Compound  Space group  System  Functional  Remark  Result
VNi4Al3  P4/mmm, #123  -  r2SCAN meta-GGA  -  elastic stiffness C11 328 GPa; elastic stiffness C12 68.7 GPa; elastic stiffness C13 149 GPa; elastic stiffness C33 241 GPa; elastic stiffness C44 121 GPa; elastic stiffness C66 32.8 GPa
SrThBr6  Pmma  La on Sr's site, in the growth that favours it most  r2SCAN+rVV10 with HSE06 band edges  further charges may be stable; Its formation energy is below zero at every Fermi level, so either the crystal takes up this defect in bulk, or a competing phase that would limit it isn't listed  formation energy with the Fermi level at midgap -1.41 eV
PbCd3S2Te2  P3m1, #156  -  DFT-LDA  without LO-TO splitting  highest optical phonon frequency at Γ 261 cm^-1
KBaHgS2F  Pmmn, #59  -  r2SCAN+rVV10  -  atomic volume 24 Å³/atom
ordered MoTe1.75Se0.25  Cm, #8  -2.4% equibiaxial strain in (100)  rev-vdW-DF2  doubtful  CBM effective mass 0.44 m_0
double perovskite Ca2LuNbO6  -  -  HSE06 hybrid DFT  -  high-frequency dielectric constant 4.07; index of refraction (n) 2.02; double refraction 0.022; optical reflectivity at photon energies below Eg 0.114; electronic polarizability 15.4 Å³ per formula unit
Ga3AlP3Sb  R3m  -  HISS+SOC  -  calculated direct band gap 0.786 eV; orientationally averaged effective hole mass (harmonic average) 0.251 m_0
LaI2Br  Cmcm  -  HSE06 hybrid DFT  -  calculated monolayer energy gap 3.56 eV
C10H10Br2Cl4N2O2U  C2/m, #12  -  r2SCAN+rVV10  -  ΔE(VB1–VB2) 0.06 eV
CuAu-ordered In0.5Ga0.5P  P-4m2, #115  O_P  r2SCAN with HSE06 band edges  further charges may be stable  free-to-bound emission linewidth at room temperature (hole capture in charge state -1) 0.34 eV
LiCd4F10  C2/m, #12  -  r2SCAN meta-GGA  -  E above hull 34 meV/atom; cohesive energy per atom 3.36 eV atom⁻¹; density 5.78 g cm⁻³
Cu3Au-type NbIr3(110)/cubic ZnTe(110) stack, coincidence cell 2  -  -  r2SCAN+rVV10  this method failed a lab check: work of separation  work of separation W_sep 2.38 J m⁻²
In6S7 (hexaindium heptasulfide)  P21/m, #11  V_In, 2e site at (0.47, 0.25, 0.78), most favorable growth conditions for the defect  r2SCAN with HSE06 band edges  -  formation energy E_f of the defect with charge +3 for a Fermi level at the top of the valence band -0.45 eV; formation energy E_f of the defect with charge +2 for a Fermi level at the top of the valence band -0.13 eV; formation energy E_f of the defect with charge +1 for a Fermi level at the top of the valence band -0.18 eV; formation energy E_f of the defect with charge -1 for a Fermi level at the top of the valence band 0.18 eV
Mg3WN4  Pmn21  at 300 K  r2SCAN meta-GGA  -  cutoff frequency for 50% of the phonon heat transport in 100 nm grains 107 cm^-1; cutoff frequency for 90% of the phonon heat transport in 100 nm grains 276 cm^-1
corundum alumina  -  V_Al-mediated Fe_Al diffusion, charge state -3, unpaired electrons: 5  r2SCAN meta-GGA  1 of the search's elastic bands or relaxations gave no result, which could hide a lower path  migration barrier in all three dimensions 2.36 eV; highest transition state energy for dopant hopping 2.09 eV
zinc blende gallium arsenide  -  interstitial copper diffusion, charge state +1  r2SCAN meta-GGA  -  migration energy for three-dimensional diffusion 0.22 eV